| crystal | symmetry | system | functional | remark | result |
|---|---|---|---|---|---|
| orthorhombic YCoOs | Imma | - | HSE | - | computed band gap 0.00 eV |
| tetragonal TaPt2Cu | I4/mmm | - | r²SCAN | - | bulk modulus 260 GPa |
| CsGdMnSe3 | Cmcm | - | r2SCAN+rVV10 | - | rms displacement at 298 K (Cs, a) 0.138 Å; rms displacement at 298 K (Cs, b) 0.130 Å; rms displacement at 298 K (Cs, c) 0.190 Å; rms displacement at 298 K (Gd, a) 0.089 Å; rms displacement at 298 K (Gd, b) 0.128 Å; rms displacement at 298 K (Gd, c) 0.088 Å |
| tetragonal FeRhTeO6 | P4_2nm | - | r2SCAN+U | - | mean spins with what they induce (Fe) 5 μB |
| hexagonal Sc4InSnC2 | P-6m2 | - | DFT-LDA | doubtful: it includes the strain energy of another functional's geometry | formation energy -0.71 eV per atom |
| tetragonal W2Ru5SiB2 | P4/mbm | - | r²SCAN | - | shear modulus 190 GPa; Young's modulus 478 GPa; Poisson ratio 0.26; density 12.6 g/cm³; hydrostatic bulk modulus 332 GPa; universal anisotropy index 0.09 |
| monoclinic La2Pd2Al3 | C2/m | - | r²SCAN | - | absorption of a small sphere in water (400 to 700 nm) 21 μm²/μm³; absorption of a small sphere in water (700 to 1350 nm) 5.6 μm²/μm³ |
| orthorhombic Mg2Hg3Te3SSe | C222_1 | - | HSE | - | mean distance from Te to its 4 nearest neighbours 2.805 Å |
| C16H14OS | Pc | - | r2SCAN+rVV10 | - | hole mass (at 6° from the normal to the bc plane) 5.7 m_e; hole mass (along b) 15 m_e; hole mass (at 6° from c) 16 m_e |
| rhombohedral ZnHfZrN3 | R3m | - | r²SCAN | - | volume 13.1 Å³ per atom |
| orthorhombic Cs3AgO2 | Ibam | - | MACE-MPA-0 (machine-learned potential) | - | formation energy -0.92 eV per atom |
| CaSnAs | P4/nmm | - | r2SCAN+rVV10 | - | plasma frequency 4.34 eV; rms Fermi velocity 8.86 ×10⁵ m/s; resistivity times mean free path 25.5 ×10⁻¹⁶ Ω m²; lowest plasma frequency 2.02 eV; highest plasma frequency 5.12 eV; resistivity times mean free path along best axis 19.4 ×10⁻¹⁶ Ω m² |
| chalcopyrite BeGeP2 (111) | - | - | r2SCAN+rVV10 | may be polar | surface energy 1.45 J/m² |
| tetragonal ScFeGe | I4/mmm | FM ordering | GGA-PBEsol | - | net magnetic moment 0.07 μB per atom |
| monoclinic SrTeSe2 | Pm | - | r2SCAN+rVV10 | - | electrons per atom (filled shells, Te 5s) 1.9; band centre from the valence band top (filled shells, Te 5s) -11.06 eV; electrons per atom (filled shells, Te 5p) 3.8; band centre from the valence band top (filled shells, Te 5p) -3.06 eV; electrons per atom (filled shells, Se 4p) 4.8; band centre from the valence band top (filled shells, Se 4p) -2.49 eV |
| TiSi(111)/Si(001) interface with Sn substituted for Si | - | incorporated dose: 1.12x10^14 at/cm2 | r²SCAN | an idealized interface; this method failed its lab check | electron barrier 0.37 eV; hole barrier 0.41 eV |
| orthorhombic Pd6Au5Al | Immm | - | HSE | doubtful: it includes the strain energy of another functional's geometry | formation energy -0.37 eV per atom |
| hexagonal SrHfSi3O9 | P-6c2 | missing strontium atom (VSr), under the most favorable growth conditions for the defect | r2SCAN with HSE06 band edges | further charges may be stable | formation energy with Fermi level in mid gap 1.17 eV |
| Ba2GdSbO6 double perovskite | - | - | MACE-MPA-0 (machine-learned potential) | - | lowest optical phonon at the zone centre (negative if imaginary) -62.34 cm⁻¹ |
| Zr3O3N2 | Cmc21 | - | r²SCAN | - | electron Frohlich coupling 2.49; electron polaron binding 216 meV; hole Frohlich coupling 2.72; hole polaron binding 240 meV; mean longitudinal polar phonon 84 meV |
| orthorhombic Ca3Zr2O7 | Cmcm | p-type conduction | r2SCAN + spin-orbit coupling | - | highest power factor over relaxation time (300 K) 11 ×10¹⁰ W/(m K² s); highest power factor over relaxation time (600 K) 18 ×10¹⁰ W/(m K² s); highest power factor over relaxation time (900 K) 20 ×10¹⁰ W/(m K² s) |
| CaMnO(AsO4) | P212121 | - | r2SCAN+U | - | magnetisation 0.47 T |
| hexagonal MgIrAl | P-62m | - | r²SCAN | - | mean Bader basin volume (Mg) 5.7 Å³; mean Bader basin volume (Ir) 36.2 Å³; mean Bader basin volume (Al) 6.8 Å³ |
| Lu2Co3Ru | R-3m | double counting: fixed, bands: pbesol, kelvin: 600 | PBEsol+DMFT at 600 K with a fixed double counting, paramagnetic | - | paramagnet's gap by DMFT 0.0 eV; mass enhancement by DMFT 1.59; electronic heat capacity coefficient γ by DMFT, per formula unit 30.4 mJ/(mol K²); lasting local moment by DMFT 0.43 μB; instantaneous local moment by DMFT 1.535 μB |